When electrons in the conduction band of LiUO2(AsO4)·4H2O (#85) is calculated with r2SCAN+SOC (remark: The electrons are so heavy that they may hop rather than move in bands, which the calculation assumes), the maximum S²σ/τ at 300 K is 0.20 ×10¹⁰ W/(m K² s), the maximum S²σ/τ at 600 K is 0.36 ×10¹⁰ W/(m K² s) and the maximum S²σ/τ at 900 K is 0.42 ×10¹⁰ W/(m K² s).
When positive charge carriers (holes) in reedmergnerite (NaSi3BO8) is calculated with HSE06+SOC (remark: The holes are so heavy that they may hop rather than move in bands, which the calculation assumes), the maximum S²σ/τ at 300 K is 3.0 ×10¹⁰ W/(m K² s), the maximum S²σ/τ at 600 K is 3.6 ×10¹⁰ W/(m K² s) and the maximum S²σ/τ at 900 K is 4.7 ×10¹⁰ W/(m K² s).
We ran HSE06+SOC on electrons in the conduction band of In2TeSe4 (#87) and found that its maximum S²σ/τ at 600 K for abs(S) ≥ 100 μV/K is 20 ×10¹⁰ W/(m K² s) and its maximum S²σ/τ at 900 K for abs(S) ≥ 100 μV/K is 41 ×10¹⁰ W/(m K² s).
We ran r2SCAN+SOC on electrons in the conduction band of YSbS3 (#11) (remark: The undoped crystal's own electrons and holes change the coefficient by 10 μV/K or more up to 10¹⁸ per cm³ at 900 K, and the second set's often at heavier doping and lower temperature too. Those values hang on the gap, and on giving electrons and holes the same relaxation time. r2SCAN usually makes a gap too narrow. HSE06 gives these bands a gap of 1.36 eV) and found that its maximum S²σ/τ at 300 K is 13 ×10¹⁰ W/(m K² s), its maximum S²σ/τ at 600 K is 24 ×10¹⁰ W/(m K² s) and its maximum S²σ/τ at 900 K is 31 ×10¹⁰ W/(m K² s).
When electrons in CaSn2F6 (P-1) is calculated with r2SCAN+SOC, the maximum S²σ/τ at 300 K for abs(S) ≥ 100 μV/K is 7.2 ×10¹⁰ W/(m K² s).
We ran r2SCAN+SOC on electrons in the conduction band of TiZnY2O6 (#14) and found that its maximum S²σ/τ at 300 K is 5.5 ×10¹⁰ W/(m K² s), its maximum S²σ/τ at 600 K is 11 ×10¹⁰ W/(m K² s) and its maximum S²σ/τ at 900 K is 13 ×10¹⁰ W/(m K² s).
When electrons in the conduction band of epsilon-Bi2O3 is calculated with HSE06+SOC, the maximum S²σ/τ at 300 K is 4.0 ×10¹⁰ W/(m K² s), the maximum S²σ/τ at 600 K is 13 ×10¹⁰ W/(m K² s) and the maximum S²σ/τ at 900 K is 23 ×10¹⁰ W/(m K² s).
When electrons in NaBN2H6 (P21/c) is calculated with HSE06+SOC, the maximum S²σ/τ at 300 K is 9.7 ×10¹⁰ W/(m K² s), the maximum S²σ/τ at 600 K is 22 ×10¹⁰ W/(m K² s) and the maximum S²σ/τ at 900 K is 31 ×10¹⁰ W/(m K² s).
We ran HSE06+SOC on holes in Rb2AgNbS4 (Fddd) and found that its maximum S²σ/τ at 300 K is 12 ×10¹⁰ W/(m K² s), its maximum S²σ/τ at 600 K is 27 ×10¹⁰ W/(m K² s) and its maximum S²σ/τ at 900 K is 38 ×10¹⁰ W/(m K² s).
We ran HSE06+SOC on electrons in the conduction band of AuAg5F6 (#12) and found that its maximum S²σ/τ at 300 K is 5.3 ×10¹⁰ W/(m K² s), its maximum S²σ/τ at 600 K is 15 ×10¹⁰ W/(m K² s) and its maximum S²σ/τ at 900 K is 25 ×10¹⁰ W/(m K² s).
When positive charge carriers (holes) in GaScBa2O5 (#74) is calculated with HSE06+SOC, the maximum S²σ/τ at 300 K is 13 ×10¹⁰ W/(m K² s), the maximum S²σ/τ at 600 K is 27 ×10¹⁰ W/(m K² s) and the maximum S²σ/τ at 900 K is 33 ×10¹⁰ W/(m K² s).
When positive charge carriers (holes) in Al3GaN4 (#8) is calculated with r2SCAN+SOC, the maximum S²σ/τ at 300 K is 13 ×10¹⁰ W/(m K² s), the maximum S²σ/τ at 600 K is 40 ×10¹⁰ W/(m K² s) and the maximum S²σ/τ at 900 K is 65 ×10¹⁰ W/(m K² s).
We ran HSE06+SOC on holes in HgCd2O3 (R-3m) and found that its maximum S²σ/τ at 300 K is 52 ×10¹⁰ W/(m K² s), its maximum S²σ/τ at 600 K is 91 ×10¹⁰ W/(m K² s) and its maximum S²σ/τ at 900 K is 110 ×10¹⁰ W/(m K² s).
We ran HSE06 on electrons in the conduction band of Rh3TmC (#221) and found that its maximum S²σ/τ at 300 K is 1.3 ×10¹⁰ W/(m K² s), its maximum S²σ/τ at 600 K is 4.5 ×10¹⁰ W/(m K² s) and its maximum S²σ/τ at 900 K is 6.9 ×10¹⁰ W/(m K² s).
We ran HSE06+SOC on electrons in the conduction band of ZrSeS (#156) and found that its maximum S²σ/τ at 300 K is 25 ×10¹⁰ W/(m K² s), its maximum S²σ/τ at 600 K is 69 ×10¹⁰ W/(m K² s) and its maximum S²σ/τ at 900 K is 110 ×10¹⁰ W/(m K² s).
We ran HSE06+SOC on positive charge carriers (holes) in Ir2NbScSb2 (#31) and found that its maximum S²σ/τ at 300 K is 6.3 ×10¹⁰ W/(m K² s), its maximum S²σ/τ at 600 K is 12 ×10¹⁰ W/(m K² s) and its maximum S²σ/τ at 900 K is 17 ×10¹⁰ W/(m K² s).
When positive charge carriers (holes) in GaSr3P3 (#64) is calculated with HSE06+SOC, the maximum S²σ/τ at 300 K is 7.6 ×10¹⁰ W/(m K² s), the maximum S²σ/τ at 600 K is 20 ×10¹⁰ W/(m K² s) and the maximum S²σ/τ at 900 K is 29 ×10¹⁰ W/(m K² s).
We ran r2SCAN+SOC on holes in Ag2CdSnSeS3 (Cm) (remark: The undoped crystal's own electrons and holes change the coefficient by 10 μV/K or more up to 10¹⁸ per cm³ at 600 K and up to 10¹⁹ at 900 K, and the second set's often at heavier doping and lower temperature too. Those values, of which some even have their sign reversed, hang on the gap, and on giving electrons and holes the same relaxation time. r2SCAN usually makes a gap too narrow. HSE06 gives these bands a gap of 1.14 eV) and found that its maximum S²σ/τ at 300 K for abs(S) ≥ 100 μV/K is 13 ×10¹⁰ W/(m K² s).
When electrons in Sc2Te3 (R-3) is calculated with r2SCAN+SOC (remark: The undoped crystal's own electrons and holes change the coefficient by 10 μV/K or more up to 10¹⁹ per cm³ at 300 K, up to 10²⁰ at 600 K and up to 10²⁰ at 900 K, and the second set's often at heavier doping and lower temperature too. Those values, of which some even have their sign reversed, hang on the gap, and on giving electrons and holes the same relaxation time. r2SCAN usually makes a gap too narrow. HSE06 gives these bands a gap of 0.56 eV), the maximum S²σ/τ at 300 K is 25 ×10¹⁰ W/(m K² s), the maximum S²σ/τ at 600 K is 34 ×10¹⁰ W/(m K² s) and the maximum S²σ/τ at 900 K is 36 ×10¹⁰ W/(m K² s).
When positive charge carriers (holes) in MgSi2B12 (#62) is calculated with r2SCAN+SOC, the maximum S²σ/τ at 300 K is 13 ×10¹⁰ W/(m K² s), the maximum S²σ/τ at 600 K is 25 ×10¹⁰ W/(m K² s) and the maximum S²σ/τ at 900 K is 36 ×10¹⁰ W/(m K² s).
We ran HSE06+SOC on positive charge carriers (holes) in Ti3Ba2O8 (#12) and found that its maximum S²σ/τ at 300 K is 15 ×10¹⁰ W/(m K² s), its maximum S²σ/τ at 600 K is 30 ×10¹⁰ W/(m K² s) and its maximum S²σ/τ at 900 K is 36 ×10¹⁰ W/(m K² s).
We ran HSE06+SOC on electrons in the conduction band of Th2N2S (#164) and found that its maximum S²σ/τ at 300 K for abs(S) ≥ 100 μV/K is 3.3 ×10¹⁰ W/(m K² s) and its maximum S²σ/τ at 600 K for abs(S) ≥ 100 μV/K is 20 ×10¹⁰ W/(m K² s).
When electrons in the conduction band of BaZn2B2O6 (#19) is calculated with r2SCAN+SOC, the maximum S²σ/τ at 300 K is 2.9 ×10¹⁰ W/(m K² s), the maximum S²σ/τ at 600 K is 8.0 ×10¹⁰ W/(m K² s) and the maximum S²σ/τ at 900 K is 14 ×10¹⁰ W/(m K² s).
We ran r2SCAN+SOC on electrons in the conduction band of Au3RbSe2 (#164) and found that its maximum S²σ/τ at 300 K is 8.5 ×10¹⁰ W/(m K² s), its maximum S²σ/τ at 600 K is 30 ×10¹⁰ W/(m K² s) and its maximum S²σ/τ at 900 K is 52 ×10¹⁰ W/(m K² s).